Compound  Symmetry  Theory  Result
Mn5Ni  P-62m, No. 189  MACE-MPA-0 (machine-learned potential)  unit-cell volume (6 atoms) 66.67 Å³
La3N4H3  P2, No. 3  DFT-r2SCAN  unit-cell volume (10 atoms) 149.4 Å³
Na3TaO4  I-42m  DFT-r2SCAN  unit-cell volume (16 atoms) 253.6 Å³; volume per atom 15.85 Å³
Ir8Cu2Al5Ga  Amm2, No. 38  DFT-r2SCAN  unit-cell volume 425.9 Å³; number of formula units Z 2
Mg2CdO3  Cc, No. 9  r2SCAN+D3(BJ)-ATM  unit-cell volume (Z = 4) 312.7 Å³
LiMgPO4  Pnma  HSEsol  unit-cell volume 273.8 Å³; number of formula units Z 4
SrCaAuBi  F-43m  DFT-HSE06  unit-cell volume 475.7 Å³; number of atoms in the cell 16
Y3PAs2  C2/m, No. 12  DFT-HSE06  unit-cell volume 287.4 Å³; number of formula units Z 2
PbSn2MgS4  P2/m, No. 10  DFT-r2SCAN  unit-cell volume (Z = 1) 188.3 Å³
Cr2C  Pbcn, No. 60  DFT-r2SCAN  unit-cell volume 126.7 Å³; number of atoms in the cell 12
ZnSiN2  R3m, No. 160  r2SCAN+D4  unit-cell volume (hexagonal axes, Z = 3) 124.6 Å³; volume per atom 10.38 Å³
Mg2Zn3Te5  Imm2, No. 44  DFT-PBEsol  unit-cell volume 601.2 Å³; number of formula units Z 2; volume per atom 30.06 Å³
AlB2-type ScB2  -  PET-MAD-S 1.6 (machine-learned potential)  unit-cell volume (Z = 1) 30.14 Å³
Sc2Y2As2BiSb  Pm, No. 6  DFT-PBEsol  unit-cell volume (Z = 1) 195.1 Å³
Cd2Hg4S5Se  P3m1, No. 156  PET-OMat-S (machine-learned potential)  unit-cell volume (12 atoms) 327.9 Å³; volume per atom 27.32 Å³
AgLa4BiO4  Cmmm, No. 65  DFT-PBE  unit-cell volume (Z = 2) 459.6 Å³